Calculated properties

r2SCAN+U predicts that PaPu2F12 (C2/m) has a theoretical band gap in the semiconducting spin channel of 4.24 eV.